L12 FeNi3
functional: MACE-MPA-0 (machine-learned potential)
energy difference ΔE with respect to the R-3m phase: -82.35 meV atom⁻¹